## Mn3CaB8O16 (P1), double counting: following, kelvin: 600
PBEsol+DMFT at 600 K, paramagnetic results
PM-phase electronic gap within DMFT: 6.2 eV
largest long-time local moment (z component, paramagnetic DMFT): 4.9 Bohr magnetons
largest instantaneous local magnetic moment along one axis from DMFT: 4.89 Bohr magnetons

## CrSr2O4 (I4/mmm), double counting: following, kelvin: 600
PBEsol+DMFT at 600 K, paramagnetic results
PM-phase electronic gap within DMFT: 0.0 eV
effective mass enhancement from dynamical mean-field theory: 4.8
γ_DMFT per f.u.: 148.4 mJ/(mol K²)
largest long-time local moment (z component, paramagnetic DMFT): 1.9 Bohr magnetons
largest instantaneous local magnetic moment along one axis from DMFT: 2.31 Bohr magnetons

## Mn3Lu2O6 (P-1), double counting: following, kelvin: 600
PBEsol+DMFT at 600 K, paramagnetic results
PM-phase electronic gap within DMFT: 3.5 eV
largest long-time local moment (z component, paramagnetic DMFT): 4.8 Bohr magnetons
largest instantaneous local magnetic moment along one axis from DMFT: 4.85 Bohr magnetons

## V2FeSbO8 (Immm), double counting: following, kelvin: 600
PBEsol+DMFT at 600 K, paramagnetic results
PM-phase electronic gap within DMFT: 0.3 eV
largest long-time local moment (z component, paramagnetic DMFT): 4.7 Bohr magnetons
largest instantaneous local magnetic moment along one axis from DMFT: 4.70 Bohr magnetons